Simulation summary

TiPd5 (Cmmm, orthorhombic)
functional: r2SCAN meta-GGA
remark: metallic, and in good metals electrons carry most of the heat
bulk-to-shear modulus ratio: 2.68
longitudinal elastic wave velocity (v_l): 5.11 km s⁻¹
transverse speed of sound: 2.55 km s⁻¹
mean acoustic wave velocity: 2.86 km s⁻¹
Debye temperature: 347 K
κ_min: 0.94 W m⁻¹ K⁻¹

RbYMnTe3 (Cmcm, orthorhombic)
functional: r²SCAN+rVV10
volume: 34 Å^3/atom